Calculated properties

DFT-PBEsol gives Ge [P4<sub>3</sub>2<sub>1</sub>2] ((100) in-plane biaxial strain of +3%, no out-of-plane cell relaxation) a median photon energy hν for optical transitions of 1.835 eV, an E<sub>strained</sub> − E<sub>unstrained</sub> of 15.59 meV per atom and a mean biaxial stress (tension positive) of 3.829 GPa.
DFT (r2SCAN) predicts that Pd<sub>3</sub>ZnO<sub>6</sub> [Cmmm] (-1% uniaxial deformation along [010]) has a median photon energy hν for optical transitions of 2.697 eV, an E<sub>strained</sub> − E<sub>unstrained</sub> of 0.978 meV per atom and a stress along the uniaxial loading direction (positive for tension) of -2.580 GPa.
vdW-DF2 predicts that SrLaBiZrO<sub>6</sub> [R3] has a median photon energy hν for optical transitions of 6.321 eV.
DFT-PBEsol predicts that AlAs [P4<sub>2</sub>/mnm] has a median photon energy hν for optical transitions of 4.209 eV.
DFT (r2SCAN) gives CsCaSbCl<sub>6</sub> [P312] (biaxially strained by -0.5% in the (0001) plane) a median photon energy hν for optical transitions of 7.927 eV, an E<sub>strained</sub> − E<sub>unstrained</sub> of 0.160 meV per atom and a mean biaxial stress (tension positive) of -0.124 GPa.
HSE12s gives CuAgSc<sub>2</sub>S<sub>4</sub> [P222<sub>1</sub>] (superlattice with a 2 + 2 repeat) a median photon energy hν for optical transitions of 6.189 eV.
rev-vdW-DF2 predicts that PoBiBr [P3m1] (+3% uniaxial deformation along [11-20], cell otherwise fixed) has a median photon energy hν for optical transitions of 2.788 eV.
DFT (r2SCAN) predicts that Ba<sub>2</sub>Bi<sub>2</sub>O<sub>5</sub> [P2<sub>1</sub>/c] has a median photon energy hν for optical transitions of 6.645 eV.
hybrid DFT (HSE06) gives ordered La<sub>2</sub>Se<sub>1.5</sub>S<sub>1.5</sub> [Pm] (superlattice with a 1 + 1 repeat) a median photon energy hν for optical transitions of 5.632 eV.
rSCAN gives LiZrPtGa [F-43m] a median photon energy hν for optical transitions of 3.306 eV.
DFT-PBEsol predicts that Ag<sub>3</sub>CuS<sub>2</sub> [I4<sub>1</sub>/a] (biaxially strained by -0.8% in the (001) plane) has a median photon energy hν for optical transitions of 3.263 eV, an E<sub>strained</sub> − E<sub>unstrained</sub> of 0.241 meV per atom and a mean biaxial stress (tension positive) of -0.200 GPa.
mBJ gives double perovskite Sr2AlTaO6 [Fm-3m] a median photon energy hν for optical transitions of 10.75 eV.
DFT (r2SCAN) gives Ruddlesden–Popper K<sub>3</sub>Cd<sub>2</sub>F<sub>7</sub> [I4/mmm] a median photon energy hν for optical transitions of 14.56 eV.